Calculated properties

LiSr2PtN2 (lithium strontium platinum nitride) (space group Pmmm, orthorhombic) was studied in r²SCAN, where its real part of the dielectric constant at a wavelength of 633 nm equals 3.9 and its imaginary part of the dielectric function at 633 nm equals 2.5. Y3Se2S2 (space group C2/m, monoclinic) was studied in r2SCAN+rVV10, where its real part of the dielectric constant at a wavelength of 633 nm equals 3.0 and its imaginary part of the dielectric function at 633 nm equals 0.77. La3As2Se (space group P-3m1, trigonal) was studied in r2SCAN+rVV10, where its real part of the dielectric constant at a wavelength of 633 nm equals 9.4 and its imaginary part of the dielectric function at 633 nm equals 3.4. Within r²SCAN, Mg3Ag2Sn (space group P4/mmm) is found to have a real part of the dielectric constant at a wavelength of 633 nm of -28 and an imaginary part of the dielectric function at 633 nm of 15. Within r²SCAN, the Sr-La-Ag compound Sr2LaAg3 (space group Cmmm, orthorhombic) is found to have a real part of the dielectric constant at a wavelength of 633 nm of -3.0 and an imaginary part of the dielectric function at 633 nm of 8.6. Within r²SCAN, MgIr2B2 (magnesium iridium boride) (space group Fddd, orthorhombic) is found to have a real part of the dielectric constant at a wavelength of 633 nm of 2.9 and an imaginary part of the dielectric function at 633 nm of 19. Within r²SCAN, Y5S6 (yttrium sulfide) (space group C2/m, monoclinic) is found to have a real part of the dielectric constant at a wavelength of 633 nm of -1.6 and an imaginary part of the dielectric function at 633 nm of 1.4. Cu13Ge3MoS16 (space group P-43n) was studied in r²SCAN, where its real part of the dielectric constant at a wavelength of 633 nm equals 8.4 and its imaginary part of the dielectric function at 633 nm equals 8.1. Within r²SCAN, Nb6O13 (space group C2/m) is found to have a real part of the dielectric constant at a wavelength of 633 nm of 1.6 and an imaginary part of the dielectric function at 633 nm of 4.2. Within r²SCAN, NdIr2Ge2 (space group P4/nmm) is found to have a real part of the dielectric constant at a wavelength of 633 nm of 0.64 and an imaginary part of the dielectric function at 633 nm of 17. the Rb-Au-Tl compound RbAu3Tl4 (space group P4/mmm, tetragonal) was studied in r²SCAN, where its real part of the dielectric constant at a wavelength of 633 nm equals -2.2 and its imaginary part of the dielectric function at 633 nm equals 17. Within r²SCAN, Zr4CO (space group P2/m, monoclinic) is found to have a real part of the dielectric constant at a wavelength of 633 nm of 2.6 and an imaginary part of the dielectric function at 633 nm of 17. BaSrZnAl (space group R3m) was studied in r2SCAN+rVV10, where its real part of the dielectric constant at a wavelength of 633 nm equals -7.4 and its imaginary part of the dielectric function at 633 nm equals 8.9. the In-Ga compound In2Ga (space group C2/m, monoclinic) was studied in r²SCAN, where its real part of the dielectric constant at a wavelength of 633 nm equals -38 and its imaginary part of the dielectric function at 633 nm equals 22. the Ti-Pd-Au compound Ti2Pd3Au3 (space group R32, rhombohedral) was studied in r²SCAN, where its real part of the dielectric constant at a wavelength of 633 nm equals 3.8 and its imaginary part of the dielectric function at 633 nm equals 19. Within r²SCAN, WMoNi6 (space group Pmm2) is found to have a real part of the dielectric constant at a wavelength of 633 nm of 11 and an imaginary part of the dielectric function at 633 nm of 42.